[r2SCAN] cesium gallium hydride (CsGaH4) [P42/nmc, no. 137]: electron effective mass in the ab plane = 0.47 m0, electron m* (∥ c) = 0.63 m0